First-principles data

## Al4NP2Sb in P-4m2
LAK results
unit-cell volume (Z = 1): 156.0 Å³
volume per atom: 19.50 Å³

## triclinic RbNb$_{3}$O$_{2}$N$_{4}$ in P$\bar{1}$, no. 2
r2SCAN+rVV10 results
volume of the unit cell (Z = 2): 303.6 Å³

## cubic Mg$_{3}$GeN in Pm$\bar{3}$m, no. 221
r²SCAN results
unit cell volume: 76.10 Å³
number of formula units Z: 1

## tetragonal NdSmMg$_{2}$Ag$_{4}$ in P4/mmm, no. 123
PBE results
volume of the unit cell (8 atoms): 181.1 Å³
volume per atom: 22.64 Å³